Calculations on the (001) surface of monoclinic BiP9 (space group #11) with r²SCAN yield a surface energy of 0.06 J/m². With r²SCAN, we obtain for the (11-26) surface of rhombohedral Al2Sr3O6 (space group #161) (remark: perhaps lowered by a distortion) a surface energy of 1.30 J/m². With r²SCAN+U, we obtain for the (100) surface of orthorhombic CoSO4 (space group #62) (outermost layer O, subsurface S and 3 O) a surface energy of 0.83 J/m². Calculations on the (10-10) surface of trigonal Ag3LaSb2 (space group #164) (t_film = 12.0 Å) with PET-OMat-S (machine-learned potential) yield a surface energy of 0.65 J/m². With r²SCAN, we obtain for the (10-16) surface of trigonal AlGe2Si2As (space group #156) (remark: may be polar) a surface energy of 1.31 J/m². With r²SCAN, we obtain for the (001) surface of YbAu2Si2 (space group I4/mmm) (ending in half a plane of Au over Si) a surface energy of 1.15 J/m². Calculations on the (001) surface of tetragonal YOF (space group #129) with r²SCAN yield a surface energy of 1.01 J/m². With r²SCAN+rVV10, we obtain for the (001) surface of orthorhombic CdTlBr3 (space group #62) (outermost layer Br, subsurface Tl) a surface energy of 0.24 J/m². With LDA, we obtain for the (100) surface of tetragonal HfS (space group #109) (t_film = 11.8 Å) (remark: doubtful: it includes the strain energy of another functional's geometry) a surface energy of 2.01 J/m². Calculations on the (110) surface of zircon-type VScO4 (t_film = 12.0 Å) with r²SCAN+D3(BJ)-ATM (remark: doubtful: it includes the strain energy of another functional's geometry) yield a surface energy of 1.01 J/m². Calculations on the (12-32) surface of rhombohedral CsNO3 (space group #160) with r²SCAN+rVV10 yield a surface energy of 0.28 J/m². With r²SCAN, we obtain for the (20-21) surface of Pt2B (space group P63/mmc) a surface energy of 1.26 J/m². With r²SCAN, we obtain for the (010) surface of Zr3Ti2N5 (space group Immm) (8.9 Å film) a surface energy of 1.50 J/m². Calculations on the (11-24) surface of hexagonal W2NbBaN6 (space group #193) with r²SCAN (remark: perhaps lowered by a distortion) yield a surface energy of 0.14 J/m². Calculations on the (110) surface of rock-salt PbPo with r²SCAN+rVV10 yield a surface energy of 0.41 J/m². With r²SCAN, we obtain for the (111) surface of cubic CoFeP (space group #216) a surface energy of 1.72 J/m².